Computed values

Zr3Au2In intermetallic [P4/mmm] by r2SCAN meta-GGA -> elastic constant (C11) 128 GPa, elastic constant (C12) 94.4 GPa, elastic constant (C13) 105 GPa, elastic constant (C33) 181 GPa, elastic constant (C44) 73.0 GPa, elastic constant (C66) 39.0 GPa
TiNb2Pd8 [C2/m] by r2SCAN meta-GGA -> reflectance (450 nm) 57 %, reflectance (550 nm) 57 %, reflectance (633 nm) 58 %, reflectance (650 nm) 57 %
cerium tantalum sulfide (Ce2TaS6) [P21/c] by HSE06 hybrid DFT -> calculated band gap 0.00 eV
Mg3Zr5 intermetallic [Pmm2] by r2SCAN meta-GGA -> calculated band gap 0.00 eV
calcium zirconium platinum arsenide (CaZrPt2As2) [P63/mmc] by r2SCAN meta-GGA -> states at Fermi level with spin-orbit coupling 0.40 per eV per atom
Ce2H2BrCl3 [P3m1] by r²SCAN+rVV10 -> bulk over shear modulus 1.56, longitudinal sound speed 3.42 km/s, transverse sound speed 2.01 km/s, mean sound speed 2.23 km/s, Debye temperature 235 K, minimum lattice thermal conductivity 0.52 W/(m K)
copper zinc osmium oxide (Cu2ZnOsO6) [C2/c], 189Os Mössbauer effect by r2SCAN meta-GGA -> isomer shift against a source of ¹⁸⁹Ir (Os) -1.58 mm/s
Hf6N [P-31c] by r2SCAN meta-GGA -> reflectance (450 nm) 52 %, reflectance (550 nm) 51 %, reflectance (633 nm) 49 %, reflectance (650 nm) 50 %
Bi5Pd2Ge3Sb5O30 [C2] by HSE06 hybrid DFT -> calculated band gap 2.63 eV
HfBi intermetallic [Pmmn] by r²SCAN+rVV10 -> mean interband ε2 from 800 to 2500 nm 14
SmAg(C2O4)(SO4)·2H2O [P21/c] by r²SCAN+rVV10 shifted to the HSE06 gap (remark: 4f levels left out) -> onset of direct absorption at 1 per μm 4.31 eV, calculated onset above band gap 0.00 eV, onset of direct absorption at 10 per μm 5.52 eV, direct absorption at 589 nm 0.00 per μm, efficiency of an ideal solar cell 0.5 μm thick by direct absorption 0.0 %
ScYS3 [R3c] by BLYP -> volume 24.1 Å³ per atom